When a PtSn$_{4}$/AlAs(110) Schottky contact is calculated with r²SCAN, the interface energy is 0.90 J/m2.

We ran r²SCAN on an YRh/AlN(0001) Schottky contact and found that its interface energy is 1.53 J/m2.